First-principles data

Compound  Symmetry  Case  Method  Remark  Result
Rh2CuSb  I4/mmm  -  r2SCAN  metallic, and in good metals electrons carry most of the heat  bulk/shear modulus ratio 2.95; v_l 5.13 km s⁻¹; v_t 2.48 km s⁻¹; average speed of sound 2.78 km s⁻¹; Debye temperature 339 K; minimal lattice thermal conductivity (k_min) 0.94 W m-1 K-1
tetragonal AgCu2SbSe4(102) surface  I-42m  2 Se termination above AgCu2Sb  r2SCAN  -  azimuthally averaged tensile surface stress 0.6 N/m